First-principles data

compound  space group  functional  permittivity at 633 nm (ε1)  permittivity at 633 nm (ε2)
LuScO2  R-3m  r2SCAN  -2.9  8.5
cubic Tb$_4$FeGa$_{12}$  Im-3m  r2SCAN  -3.9  27